Simulation summary

crystal  symmetry  method  remark  magnetic moment [μB per formula unit]
hexagonal LiSrPO4 (lithium strontium phosphate)  #169  SCAN  -  0.00
monoclinic La12Co5Ir  #12  r²SCAN+rVV10  -  0.00
MnFe5Al4  P4/mmm  HISS  doubtful: it relaxed to a cell whose proportions differ from the given one's by over 8%; another spin order may be lower  17.95
tetragonal Ti6GaSbH2  #139  DFT (r2SCAN)  -  0.00
orthorhombic CoZnPF  #62  r²SCAN+rVV10  the magnetic order is undecided  0.00
orthorhombic TlTaS3  #62  r²SCAN+rVV10  -  0.00
rhombohedral Na2CuBe3P3  #160  r²SCAN+rVV10  -  0.00
SiI3  R-3  HSE06+D3  -  0.00